Simulation summary

When rhombohedral N8 Si3 Ti3 (R$\bar{3}$m, no. 166) is calculated with PET-OMat-S+D3(BJ) (machine-learned potential), the unit-cell volume (hexagonal axes, 42 atoms) is 402.9 Å³.
We ran r²SCAN on orthorhombic Cu1 Ir1 Ru1 Ta1 (Pmmm, no. 47) and found that its unit-cell volume is 56.87 Å³, its number of atoms in the cell is 4 and its volume per atom is 14.22 Å³.
We ran PET-MAD-S 1.6 (machine-learned potential) on monoclinic Al4 N3 P1 (Pm, no. 6) and found that its unit-cell volume is 99.98 Å³ and its number of formula units Z is 1.
When TiNiPt2Al2 (Pm) is calculated with EAM (force field), the unit-cell volume (6 atoms) is 89.43 Å³.
When Ga2NP (Cm) is calculated with PET-MAD-S 1.6 (machine-learned potential), the unit-cell volume is 247.7 Å³ and the number of atoms in the cell is 16.
When hexagonal Ga3 Ru1 Si2 Y3 (P$\bar{6}$2m, no. 189) is calculated with r²SCAN, the unit-cell volume (9 atoms) is 173.3 Å³.
When tetragonal Ba1 O9 Sr2 Ti3 (P4/mmm, no. 123) is calculated with GGA-PBEsol, the unit-cell volume is 180.9 Å³, the number of formula units Z is 1 and the volume per atom is 12.06 Å³.
We ran PET-OMAD-S (machine-learned potential) on monoclinic Ag1 Au2 Pd1 Sn16 (P2, no. 3) and found that its unit-cell volume is 489.7 Å³ and its number of atoms in the cell is 20.
We ran HSE on ZnTa2O6 (P42/mnm) and found that its unit-cell volume is 206.8 Å³, its number of formula units Z is 2 and its volume per atom is 11.49 Å³.
When trigonal C5 Ge1 Sn6 (P31m, no. 157) is calculated with r²SCAN, the unit-cell volume is 213.4 Å³ and the number of atoms in the cell is 12.
When TaRh2Al (P4/mmm) is calculated with GGA-PBEsol, the unit-cell volume (Z = 1) is 56.99 Å³.
When LuHfTaO6 (Imm2) is calculated with r²SCAN, the unit-cell volume (Z = 2) is 195.1 Å³.